Computed values

We ran HSE06 hybrid DFT on K2PbUSe4 (No. 10) and found that its computed Eg is 2.06 eV.
We ran HSE06 hybrid DFT on Cs2LiCuCl6 (No. 139) and found that its computed Eg is 1.40 eV.
We ran HSE06 hybrid DFT on C14H14IN3 (No. 2) and found that its computed Eg is 2.44 eV.
We ran HSE06 hybrid DFT on K2NaMoO3F3 (P42nm) and found that its computed Eg is 4.65 eV.
When C2H7N (No. 14) is calculated with HSE06 hybrid DFT, the computed Eg is 6.75 eV.
We ran HSE06 hybrid DFT on GaAlAsP (No. 9) and found that its computed Eg is 2.13 eV.
When ThTi2O6 (No. 15) is calculated with HSE06 hybrid DFT, the computed Eg is 4.91 eV.
We ran r2SCAN meta-GGA on Mg3VO4 (P2/c) and found that its computed Eg is 2.15 eV.